Crystal  Symmetry  Case  Method  Remark  Result
Cd₃BeTe₄  I4̄2m  interstitial cadmium (Cdᵢ)  r²SCAN+rVV10 with HSE06 band edges  further charges may be stable  (2+/1+) CTL above the VBM 1.02 eV; (2+/1+) CTL below the CBM 1.05 eV; (1+/0) CTL above the VBM 1.26 eV; donor ionization energy (1+/0) 0.80 eV
Er₃CuSnS₇  P6₃  substitutional fluorine impurity at the sulfur site (FS), Wyckoff position 6c at (0.12, 0.26, 0.59)  HSE  4f levels left out  (1+/1−) CTL above the VBM 1.97 eV; (1+/1−) CTL below the CBM 0.52 eV
SrMgP₃O₂N₅  P2₁/c  oxygen vacancy (VO), on the 4e position, fractional coordinates 0.28, 0.55, 0.45  DD-RSH-CAM  -  (2+/0) CTL above the VBM 2.30 eV; (2+/0) CTL below the CBM 4.64 eV
stibnite-type bismuth(III) sulfide  -  sulfur on the bismuth site (SBi), Wyckoff position 4c at (0.01, 0.25, 0.17)  HSE  -  (1+/1−) CTL above the VBM 1.05 eV; (1+/1−) CTL below the CBM 0.94 eV